* Bi2Cu2O2SeS (P4mm): DFT (r2SCAN) shortest Bi–O distance 2.30 angstrom, shortest Cu–S distance 2.35 angstrom, shortest Cu–Se distance 2.55 angstrom
* NaLiBe2Bi2 (P-3m1): DFT-PBEsol elastic stiffness coefficient c13 11.91 GPa, elastic stiffness coefficient c33 41.61 GPa, elastic stiffness coefficient c44 5.17 GPa
* EuZrSi3O9 (P-6c2): DFT (r2SCAN) onset of opposite-spin states below the top of the valence band 4.30 eV, conduction band edge splitting ΔE_c between spin channels 0.18 eV
* KCu2InF8 (I422): hybrid DFT (HSE06) maximum absolute local magnetic moment on Cu (atomic-sphere integration) 0.81 μB
* W8Fe (I4/mmm): DFT (r2SCAN) shear elastic modulus 145 GPa, elastic modulus (E) 373 GPa, transverse contraction ratio 0.29, density 18.1 g/cm^3, bulk modulus B 296 GPa, Ranganathan–Ostoja-Starzewski anisotropy index 0.00
* P4/mmm Ba2Nb5O9(001) on Fm-3m Al(110), fit 3: r2SCAN+rVV10 interfacial work of separation 1.24 J/m², shortest film–substrate distance 1.90 angstrom, contact potential across the interface -1.37 eV
* In2Si2O7(110) on top of hexagonal BN(0001): r2SCAN+rVV10 with HSE06 band edges VBO (In2Si2O7 relative to BN) -1.97 eV, CBO (In2Si2O7 relative to BN) -2.71 eV
* Ge2S3 (Pnma): r2SCAN+rVV10 and r2SCAN hole Fröhlich parameter α_h 0.898, hole-polaron binding energy E_b 28 meV, polaron-renormalized hole effective mass 0.75 m_e, average LO phonon energy 31 meV
* CsSmCdSe3 (Cmcm): DFT (r2SCAN) E_f -1.6 eV atom⁻¹
* SrMg15Se8S8 (Fmm2): r2SCANh theoretical VBM–CBM gap 3.8 eV
* Cu2CdGeTeS3 (Cm): DFT (r2SCAN) C44 36.5 GPa, C55 37.3 GPa, C66 17.0 GPa, C15 -0.1 GPa, C25 0.3 GPa, C35 0.9 GPa
* TiMnAl2 (P4/mmm): DFT (r2SCAN) V_zz(Ti) 2.27 ×10²¹ V/m², electric field gradient asymmetry η at the titanium nucleus 0.00, absolute value of the nuclear quadrupole coupling constant of titanium 13.6 MHz, highest NQR transition frequency for Ti 2.91 MHz, V_zz(Mn) 2.95 ×10²¹ V/m², electric field gradient asymmetry η at the manganese nucleus 0.00